Sc6Fe2In (Immm) was studied in r2SCAN, where its energy above the ground-state hull equals 56 meV atom⁻¹, its cohesive energy per atom equals 4.16 eV atom⁻¹, its electronic density of states at the Fermi level N(EF) equals 0.82 per eV per atom, its bare Sommerfeld coefficient equals 17.46 mJ/(mol K²) and its ρ equals 4.36 g/cm^3.
CoB (cobalt monoboride) (#63) was studied in r2SCAN, where its energy above the ground-state hull equals 20 meV atom⁻¹, its cohesive energy per atom equals 5.73 eV atom⁻¹, its electronic density of states at the Fermi level N(EF) equals 0.30 per eV per atom, its bare Sommerfeld coefficient equals 1.40 mJ/(mol K²) and its ρ equals 7.58 g/cm^3. As measured, CoB (Pnma) has a Sommerfeld coefficient of 0.66 mJ/(mol K²) and a density of 7.323 g/cm³ (X-ray).
MgSnSb₂ (#122) was studied in PET-OMAD-S (machine-learned potential), where its lowest Γ-point phonon frequency excluding acoustic modes (imaginary reported as negative) equals 50.21 cm^-1, its isotropically averaged linear thermal expansion coefficient (TEC) at 300 K equals -3.372 ×10⁻⁶ K⁻¹, its Grüneisen parameter at 300 K equals -0.376, its Cp (300 K) equals 95.20 J/(mol K) and its absolute entropy at 298.15 K equals 160.88 J/(mol K).
Within r2SCAN, TlSr₂Cu₂AmO₇ (#25) is found to have an energy above the ground-state hull of 29 meV atom⁻¹, a cohesive energy per atom of 4.74 eV atom⁻¹, an electronic density of states at the Fermi level N(EF) of 0.10 per eV per atom, a bare Sommerfeld coefficient of 3.0 mJ/(mol K²), a ρ of 8.09 g/cm^3 and a formation energy with SOC of -2.006 eV atom⁻¹.